Computed values

We ran r2SCAN+U on Cl5 Pu2 Rb1 (I4/mcm, No. 140) and found that its atomic volume is 28.2 A^3/atom.